DFT results

At the r2SCAN meta-GGA level, K2Hg7 (P-3m1, No. 164) shows an E_form of -0.25 eV/atom. According to DFT (PBEsol), Ra2TeH2 (I4/mmm, No. 139) has an E_form of -0.94 eV/atom. According to r2SCAN+rVV10, Mo2O2Br3Cl5 (P1, No. 1) has an E_form of -1.25 eV/atom. At the r2SCAN meta-GGA level, NbBr5 (P-1, No. 2) shows an E_form of -1.03 eV/atom. As measured, NbBr5 (monoclinic) has a formation enthalpy of -556 kJ/mol (298 K). According to r2SCAN meta-GGA, Ag3(O2)F2 (C2/m, No. 12) has an E_form of -0.61 eV/atom. According to r2SCAN meta-GGA, ScMg4Pt15 (P4/mmm, No. 123) has an E_form of -0.72 eV/atom. At the HSE06 hybrid DFT level, In3BP2As2 (Cmm2) shows an E_form of -0.12 eV/atom. According to r2SCAN+D3(BJ)-ATM, Hg5S4Te (R3m, No. 160) has an E_form of -0.22 eV/atom. At the HSE06 hybrid DFT level, Sc4PAsBiSb (P2/m) shows an E_form of -1.30 eV/atom. At the r2SCAN meta-GGA level, Na2Tl4Pb3 (C2/m, No. 12) shows an E_form of -0.12 eV/atom. At the rev-vdW-DF2 level, Pd2B (R-3m, No. 166) shows an E_form of -0.19 eV/atom. According to HSE06 hybrid DFT, MnSeO4 (Cmcm, No. 63) has an E_form of -1.17 eV/atom. At the r2SCAN meta-GGA level, ScHf2Pd3 (Imma, No. 74) shows an E_form of -0.70 eV/atom. According to r2SCAN+rVV10, In2HfI4Cl2 (C2/m, No. 12) has an E_form of -1.10 eV/atom. According to r2SCAN meta-GGA, Zr2GaSe4 (P2/m, No. 10) has an E_form of -1.27 eV/atom. At the DFT-LDA level, Rh3PdGa2 (P2/m, No. 10) (remark: doubtful: it includes the strain energy of another functional's geometry) shows an E_form of -0.45 eV/atom. According to r2SCAN meta-GGA, LaRhGe2 (Cmcm, No. 63) has an E_form of -0.94 eV/atom. According to MACE-MPA-0 (machine-learned potential), AuGaSe2O8 (C2/m, No. 12) (remark: doubtful: it relaxed to a cell whose proportions differ from the given one's by over 8%) has an E_form of -0.88 eV/atom. At the r2SCAN meta-GGA level, Fe4CoAl2 (R-3m, No. 166) shows an E_form of -0.21 eV/atom. According to r2SCAN+SOC, Li4Br2IClF4 (Amm2, No. 38) has an E_form of -1.97 eV/atom. According to r2SCAN meta-GGA, Fe2MoO6 (Pbcn, No. 60) has an E_form of -1.85 eV/atom. At the r2SCAN meta-GGA level, Ta2Ni2Zn (P4/mbm, No. 127) shows an E_form of -0.17 eV/atom. According to PET-MAD (a learned potential that was trained on r2SCAN), at its own relaxed structure and not DFT's, InAs has an E_form of -0.38 eV/atom. Experimentally, it has a formation enthalpy of -57.8 kJ/mol. According to r2SCAN meta-GGA, Nb3Hf3GeSi2 (P-62m, No. 189) has an E_form of -0.55 eV/atom.